{"formula": "Pb4SSe2Te", "sg": "C2/m", "xc": "PBEsol", "cell volume V [Å³]": 461.7, "number of formula units Z": 2}